| Formula | Symmetry | System | Theory | Conduction band minimum below the vacuum level [eV] |
|---|---|---|---|---|
| VHfO4 | No. 12 | (010)-oriented surface, VHfO4 termination above VHfO4, from the bulk band edges | HSE06 | 3.6 |
| Zn2GeTe4 | No. 121 | (101)-oriented surface, 21.3 Å film | r2SCAN | 4.4 |
| Ba2SrWO6 | C2/m | (010) surface, 12.0 Å film | HSE06 | 1.9 |
| BeGeAsP | No. 24 | (110)-oriented surface, P termination above BeGe, from the bulk band edges | HSE06 | 4.2 |